Computed values

We ran r2SCAN meta-GGA on Ag2Sr3 (R-3, no. 148) and found that its energy above the hull (EAH) is 0.0 meV/atom, its E_coh per atom is 2.46 eV/atom, its Fermi-level density of states is 0.65 per eV per atom, its bare Sommerfeld coefficient is 7.60 mJ/(mol K²) and its density ρ is 4.44 g/cm3.
When CuCoLa3 (P-1, no. 2) is calculated with PBEsol+DMFT at 600 K with a fixed double counting, the relative DMFT spectral weight of the magnetic ions at the poorer gap edge (taken as 0 for no gap or a gap set by a wide band) is 0.00 % and the electronic heat capacity coefficient by DMFT is 12.35 mJ/(mol K²).
When GaPd3La2 (Fmmm, no. 69) is calculated with r2SCAN meta-GGA, the energy above the hull (EAH) is 49 meV/atom, the E_coh per atom is 4.67 eV/atom, the Fermi-level density of states is 0.62 per eV per atom, the bare Sommerfeld coefficient is 8.76 mJ/(mol K²) and the density ρ is 8.13 g/cm3.
We ran r2SCAN meta-GGA on Sc2Pd9Sn (P4/mmm) and found that its energy above the hull (EAH) is 0.0 meV/atom, its E_coh per atom is 4.76 eV/atom, its Fermi-level density of states is 0.48 per eV per atom, its bare Sommerfeld coefficient is 13.6 mJ/(mol K²), its density ρ is 10.22 g/cm3 and its spin-orbit-corrected formation energy per atom is -0.741 eV/atom.
We ran r2SCAN meta-GGA on SrYRh2In4 (Amm2) and found that its energy above the hull (EAH) is 42 meV/atom, its E_coh per atom is 3.94 eV/atom, its Fermi-level density of states is 0.49 per eV per atom, its bare Sommerfeld coefficient is 9.36 mJ/(mol K²) and its density ρ is 7.72 g/cm3.
When PtPd2V (P4/mmm, no. 123) is calculated with PBEsol+DMFT, the Sommerfeld coefficient is 50.56 mJ/(mol K²).
We ran PBEsol+DMFT on NbBaP2 (R-3m, no. 166) and found that its Sommerfeld coefficient is 8.636 mJ/(mol K²).
We ran PBEsol+DMFT on Co3Fe (Pmmn, no. 59) and found that its Sommerfeld coefficient is 47.36 mJ/(mol K²).
When In2CuSr (Cmcm, no. 63) is calculated with r2SCAN meta-GGA, the energy above the hull (EAH) is 75 meV/atom, the E_coh per atom is 3.01 eV/atom, the Fermi-level density of states is 0.37 per eV per atom, the bare Sommerfeld coefficient is 3.52 mJ/(mol K²) and the density ρ is 6.42 g/cm3.
When GaIn2Ag3O6 (C2/m, no. 12) is calculated with r2SCAN meta-GGA, the αV/3 (300 K) is 6.463 ppm/°C, the mode-averaged Grüneisen parameter at T = 300 K is 1.048, the isobaric heat capacity at 300 K is 245.3 J/(mol K) and the entropy S at T = 298.15 K is 297.8 J/(mol K).
We ran PBEsol+DMFT on CuNiCo (P3m1, no. 156) and found that its Sommerfeld coefficient is 51.33 mJ/(mol K²).
When Ba3Th2PuN6 (C2/m) is calculated with r2SCAN meta-GGA, the energy above the hull (EAH) is 47 meV/atom, the E_coh per atom is 5.47 eV/atom, the Fermi-level density of states is 0.014 per eV per atom, the bare Sommerfeld coefficient is 0.4 mJ/(mol K²), the density ρ is 8.64 g/cm3 and the spin-orbit-corrected formation energy per atom is -1.319 eV/atom.
When BaIn2Te2S2 (Cccm) is calculated with r²SCAN+rVV10, the CV at 50 K is 78.4 J/(mol K), the CV at 100 K is 126.7 J/(mol K), the CV at 200 K is 158.2 J/(mol K), the CV at 298 K is 166.6 J/(mol K), the CV at 600 K is 172.2 J/(mol K) and the CV at 1000 K is 173.6 J/(mol K).
When Os2TmK3O9 (P-3m1, no. 164) is calculated with r2SCAN meta-GGA, the energy above the hull (EAH) is 0.0 meV/atom, the Fermi-level density of states is 0.27 per eV per atom, the bare Sommerfeld coefficient is 9.4 mJ/(mol K²), the density ρ is 7.00 g/cm3, the non-4f contribution to the total magnetic moment is 0.00 μB per formula unit and the spin-orbit-corrected formation energy per atom is -1.939 eV/atom.
When ZnRhHf2 (P4/mmm, no. 123) is calculated with r2SCAN meta-GGA, the energy above the hull (EAH) is 45 meV/atom, the E_coh per atom is 5.46 eV/atom, the Fermi-level density of states is 0.52 per eV per atom, the bare Sommerfeld coefficient is 4.92 mJ/(mol K²), the density ρ is 12.49 g/cm3 and the spin-orbit-corrected formation energy per atom is -0.556 eV/atom.
When amorphous Ta46Ti44Ni10 alloy is calculated with r2SCAN meta-GGA (remark: a learned potential made the glass; some cells are partly ordered), the DOS(EF) is 1 per eV per atom and the unrenormalized Sommerfeld coefficient γ is 2.9 ×10⁻⁴ k_B/K per atom.